Calculated properties

We ran r2SCAN+rVV10 on V4CTe5 (C2/m) and found that its D_calc is 6.69 g/cm^3.
When Sc4FeZn3 (P4/mmm) is calculated with DFT-r2SCAN, the D_calc is 4.97 g/cm^3.